First-principles data

| Compound | Space group | Functional | Result |
|---|---|---|---|
| CuMg2TeO6 | P1 | r2SCAN | shear modulus G 65.3 GPa; E-modulus 170 GPa; Poisson ratio 0.30; density 5.21 g/cc; bulk modulus −V(∂P/∂V) 130 GPa; universal elastic anisotropy index 0.99 |
| TiNbCrMn | F-43m | r2SCAN | shear modulus G 68.4 GPa; E-modulus 179 GPa; Poisson ratio 0.31; density 7.19 g/cc; bulk modulus −V(∂P/∂V) 156 GPa; universal elastic anisotropy index 0.37 |
| K3NaCd2Bi2O | Immm | r2SCAN | shear modulus G 15 GPa; E-modulus 38 GPa |
| KMg2RhSb3O11(OH) | P-1 | r2SCAN | shear modulus G 52 GPa; E-modulus 133 GPa |